Computed values

* cubic ZnIn2S4: r2SCAN meta-GGA mean atoms-in-molecules (AIM) charge on Zn 1.01 e, mean atoms-in-molecules (AIM) charge on In 1.47 e, mean atoms-in-molecules (AIM) charge on S -0.99 e
* tetragonal CsTaN2 in I-42d, no. 122: r2SCAN with spin–orbit coupling spin-orbit-induced spin splitting in the valence band 0.00 meV, conduction-band spin splitting Δ_c 3 meV